{"compound": "TbGa6", "space_group": "P4/nbm", "method": "r2SCAN", "cell volume [Å³]": 264.2, "number of atoms in the cell": 14}
{"compound": "MgS2", "space_group": "P63/mmc", "method": "revPBE+D4", "cell volume (Z = 2) [Å³]": 119.4}
{"compound": "Au3NiSn4", "space_group": "P2/m", "method": "PBE", "cell volume [Å³]": 176.7, "number of formula units Z": 1}
{"compound": "Sr3Zn3Si", "space_group": "C2/m", "method": "r2SCAN", "cell volume (Z = 4) [Å³]": 759.4, "volume per atom [Å³]": 27.12}
{"compound": "LiSnS2", "space_group": "P-3m1", "method": "PBEsol", "cell volume [Å³]": 76.64, "number of formula units Z": 1}
{"compound": "Li6SnSi2F18", "space_group": "P3", "method": "HSE06", "cell volume (Z = 1) [Å³]": 285.0}
{"compound": "monoclinic tungstic oxide", "space_group": "P21/c", "method": "PET-OMat-S (machine-learned potential)", "remark": "doubtful", "cell volume (Z = 8) [Å³]": 459.0}
{"compound": "half-Heusler ZrRhSb", "method": "SCAN+rVV10", "cell volume (12 atoms) [Å³]": 245.0}
{"compound": "ZrHfO4", "space_group": "P21/m", "method": "SevenNet-l3i5 (machine-learned potential)", "cell volume (12 atoms) [Å³]": 144.9}
{"compound": "Rh", "space_group": "Fm-3m", "method": "PBEsol", "cell volume [Å³]": 54.00, "number of atoms in the cell": 4, "volume per atom [Å³]": 13.50}
{"compound": "Rb2HgCd2Te4", "space_group": "I222", "method": "r²SCAN+rVV10", "cell volume (36 atoms) [Å³]": 1300}
{"compound": "AuF (gold monofluoride)", "space_group": "I41/amd", "method": "PBEsol", "cell volume (16 atoms) [Å³]": 294.9, "volume per atom [Å³]": 18.43}
{"compound": "FeSb2 (iron diantimonide)", "space_group": "I4/mcm", "method": "r2SCAN", "cell volume (12 atoms) [Å³]": 246.2}
{"compound": "ZrWC", "space_group": "P-62m", "method": "PET-OMat-S (machine-learned potential)", "cell volume [Å³]": 123.0, "number of atoms in the cell": 9}
{"compound": "KAuCdTe2", "space_group": "P2/c", "method": "PET-MAD-S 1.6 (machine-learned potential)", "cell volume (Z = 2) [Å³]": 346.5, "volume per atom [Å³]": 34.65}
{"compound": "Mn6CoGe", "space_group": "C2/m", "method": "r2SCAN", "remark": "doubtful", "cell volume (16 atoms) [Å³]": 201.2}